Computed values

* ZrNi2P2 in I4/mmm: DFT-r2SCAN electron occupation of the 4d subshell per zirconium atom 3.3, barycentre of the filled part of the Zr 4d band referenced to the Fermi energy -3.58 eV, electron occupation of the 3d subshell per nickel atom 8.9, barycentre of the filled part of the Ni 3d band referenced to the Fermi energy -3.10 eV, electron occupation of the 3p subshell per phosphorus atom 3.7, barycentre of the filled part of the P 3p band referenced to the Fermi energy -6.28 eV
* AlTe in P-3m1: DFT-HSE06 calculated single-layer band gap 2.75 eV